Within r2SCAN, H at an interstitial site in zirconium-oxygen glass (33.3 at.% Zr and 66.7 at.% O) (site-averaged, electron reservoir at the VBM and atomic reservoir of H<sub>2</sub> molecules) (remark: the same calculation in HSE06 failed its lab check; a learned potential made the glass) is found to have a formation energy for q = +1 of -2.52 eV, a formation energy for q = 0 of 1.15 eV and a formation energy for q = -1 of 3.53 eV.
Within r2SCAN, a native O interstitial in titanium-oxygen glass (33.3 at.% Ti and 66.7 at.% O) (site-averaged, electron reservoir at the VBM and atomic reservoir of O<sub>2</sub> molecules) (remark: the same calculation in HSE06 failed its lab check; a learned potential made the glass) is found to have a formation energy for q = +1 of 0.02 eV, a formation energy for q = 0 of 0.96 eV, a formation energy for q = -1 of 2.72 eV and a formation energy for q = -2 of 3.75 eV.
A F-on-O substitution in tellurium-oxygen glass (33.3 at.% Te and 66.7 at.% O) (site average at E<sub>F</sub> = E<sub>v</sub>, μ values from the F<sub>2</sub> and O<sub>2</sub> molecules) was studied in r2SCAN (remark: the same calculation in HSE06 failed its lab check; a learned potential made the glass), where its formation energy for q = +1 equals -2.52 eV, its formation energy for q = 0 equals -0.16 eV and its formation energy for q = -1 equals 1.33 eV.
A Zn-on-Si substitution in hafnium-silicon-nitrogen-oxygen glass (18.2 at.% Hf, 18.2 at.% Si, 18.2 at.% N and 45.5 at.% O) (site-averaged, E<sub>F</sub> at VBM, referenced to hcp Zn and elemental Si) was studied in r2SCAN (remark: the same calculation in HSE06 failed its lab check in oxides; a learned potential made the glass), where its formation energy for q = 0 equals 6.23 eV, its formation energy for q = -1 equals 6.81 eV and its formation energy for q = -2 equals 7.65 eV.
N at an interstitial site in gallium-oxygen glass (40 at.% Ga and 60 at.% O) (site-averaged, electron reservoir at the VBM and atomic reservoir of N<sub>2</sub> molecules) was studied in HSE06 (remark: this method failed its lab check; a learned potential made the glass), where its formation energy for q = +1 equals 1.54 eV, its formation energy for q = 0 equals 3.80 eV, its formation energy for q = -1 equals 6.59 eV, its formation energy for q = -2 equals 9.77 eV and its formation energy for q = -3 equals 12.39 eV.
Interstitial Na in amorphous Si4O5N2 (mean over sites, Fermi level at the valence band's top, against bcc Na) was studied in r2SCAN (remark: the same calculation in HSE06 failed its lab check in oxides; a learned potential made the glass), where its formation energy for q = +1 equals -3.53 eV and its formation energy for q = 0 equals -0.18 eV.
Within r2SCAN, Mn on Al's site in amorphous Al2O3 (mean over sites, Fermi level at the valence band's top, against δ-Mn and fcc Al) (remark: the same calculation in HSE06 failed its lab check; a learned potential made the glass) is found to have a formation energy for q = +2 of 3.02 eV, a formation energy for q = +1 of 2.55 eV, a formation energy for q = 0 of 3.46 eV and a formation energy for q = -1 of 6.04 eV.
Within HSE06, Cl at an interstitial site in lanthanum-oxygen glass (40 at.% La and 60 at.% O) (site-averaged, electron reservoir at the VBM and atomic reservoir of Cl<sub>2</sub> molecules) (remark: this method failed its lab check; a learned potential made the glass) is found to have a formation energy for q = 0 of -0.32 eV and a formation energy for q = -1 of 0.59 eV.
An Yb-on-Hf substitution in hafnium-oxygen glass (33.3 at.% Hf and 66.7 at.% O) (Δμ_Yb = 0 (fcc), Δμ_Hf = 0 (hcp), E<sub>F</sub> − E<sub>VBM</sub> = 0, site average) was studied in r2SCAN (remark: the same calculation in HSE06 failed its lab check; a learned potential made the glass; a lower structure may be missing), where its formation energy for q = 0 equals 3.35 eV.
Be on Y's site in amorphous Y2O3 (mean over sites, Fermi level at the valence band's top, against hcp Be and hcp Y) was studied in r2SCAN (remark: the same calculation in HSE06 failed its lab check; a learned potential made the glass), where its formation energy for q = 0 equals 5.31 eV and its formation energy for q = -1 equals 5.64 eV.